DFT results

PBEsol, quasi-harmonic to first order, at constant pressure, with the electrons' part, if any run on Ge₅Ru₃Y₂ (No. 72) finished: heat capacity at constant pressure at 300 K by PBEsol = 240 J/(mol K)
PBEsol, quasi-harmonic to first order, at constant pressure run on SrPbZr2S6 (Pmc21) finished: heat capacity at constant pressure at 300 K by PBEsol = 237 J/(mol K)
PBEsol, quasi-harmonic to first order, at constant pressure, with the electrons' part, if any run on MgZn2-type BaNa₂ finished: heat capacity at constant pressure at 300 K by PBEsol = 78.3 J/(mol K)
PBEsol, quasi-harmonic to first order, at constant pressure run on TaW2 (P-3m1) finished: heat capacity at constant pressure at 300 K by PBEsol = 72.6 J/(mol K)